Calculated properties

* SrPbAl₄O₈ (space group Pmn2₁, orthorhombic): DFT-r2SCAN density 4.50 g/cm³, cohesive energy 5.98 eV/atom
* MgGa (space group I4₁/a, tetragonal): DFT-r2SCAN density 4.13 g/cm³, energy above competing phases 6 meV/atom, cohesive energy 2.44 eV/atom, states at Fermi level 0.30 per eV per atom
* InGaAsSb (space group P222₁, orthorhombic): DFT-r2SCAN density 5.513 g/cm³, mean distance to the nearest neighbour 2.591 Å, lattice constant a 6.118 Å, lattice constant b 6.159 Å, lattice constant c 6.095 Å, mean distance from As to its 4 nearest neighbours 2.594 Å
* a-Si₂₇.₇Al₈.₈O₅₃.₄N₁₀.₂: r2SCAN+rVV10 (remark: a learned potential made the glass) density 2.614 g/cm³, Young's modulus 103.987 GPa, mean coordination of the cations 4.032, mean bond length 1.682 Å, formation energy -2.635 eV/atom
* LaPtIn₄ (space group Cmcm, orthorhombic): DFT-r2SCAN density 9.10 g/cm³, energy above competing phases -17 meV/atom, cohesive energy 3.90 eV/atom, states at Fermi level 0.31 per eV per atom
* BaSrH3Br (space group C2/m): DFT-r2SCAN density 4.272 g/cm³, mean distance to the nearest neighbour 2.654 Å, lattice constant a 16.60 Å, lattice constant b 4.295 Å, lattice constant c 7.494 Å, β of the conventional cell 116.4 °
* Na₂CdOF₂ (space group P4/nmm, tetragonal): r2SCAN+rVV10 density 4.76 g/cm³, energy above competing phases 30 meV/atom, cohesive energy 3.76 eV/atom
* La₂Nb₃Sn₅ (space group Fmmm, orthorhombic), spin polarization neglected: DFT-r2SCAN density 7.57 g/cm³, cohesive energy 4.83 eV/atom, states at Fermi level 0.535 per eV per atom